Computed values

Task: estimate the r²SCAN result for Ca7Ge3N2 (Cmmm).
Answer: unit cell volume 532.8 Å³, number of formula units Z 2 and volume per atom 22.20 Å³

Task: estimate the HSE06+D3(BJ) result for Nb$_{2}$Ta$_{2}$S$_{7}$Te (Pm).
Answer: unit cell volume 230.2 Å³ and number of formula units Z 1

Task: estimate the r²SCAN result for TbErO$_{2}$(O$_{2}$) (Cm).
Answer: cell volume 152.3 Å³, number of formula units Z 2 and volume per atom 12.69 Å³

Task: estimate the r²SCAN result for Ca₃AuN (Pnma).
Answer: unit-cell volume (Z = 4) 443.8 Å³